First-principles data

compound	space group	method	result
BiB3O6	Pca21	DFT (r2SCAN)	average on-site IFC (Bi) 167 N/m; average on-site IFC (B) 496 N/m; average on-site IFC (O) 386 N/m
TaHfInO₆	P3̄1c	DFT (r2SCAN)	average on-site IFC (In) 198 N/m; average on-site IFC (Hf) 381 N/m; average on-site IFC (Ta) 496 N/m; average on-site IFC (O) 220 N/m
CrCaO₃	Pnma	r²SCAN+U	average on-site IFC (Ca) 122 N/m; average on-site IFC (Cr) 359 N/m; average on-site IFC (O) 199 N/m
AuK₃Se₂	R3̄c	r²SCAN+rVV10	average on-site IFC (K) 31 N/m; average on-site IFC (Au) 120 N/m; average on-site IFC (Se) 89 N/m
AlRhFeTi	F4̄3m	DFT (r2SCAN)	average on-site IFC (Ti) 214 N/m; average on-site IFC (Fe) 189 N/m; average on-site IFC (Rh) 245 N/m; average on-site IFC (Al) 172 N/m
KNOF2	Pnma	DFT (r2SCAN)	average on-site IFC (K) 48 N/m; average on-site IFC (N) 709 N/m; average on-site IFC (O) 657 N/m; average on-site IFC (F) 52 N/m
Ta2Sb2S7	Imm2	r²SCAN+rVV10	average on-site IFC (Ta) 266 N/m; average on-site IFC (Sb) 132 N/m; average on-site IFC (S) 154 N/m
Mn₂PO₄Cl	Pna2₁	r²SCAN+U	average on-site IFC (Mn) 123 N/m; average on-site IFC (P) 1002 N/m; average on-site IFC (O) 329 N/m; average on-site IFC (Cl) 63 N/m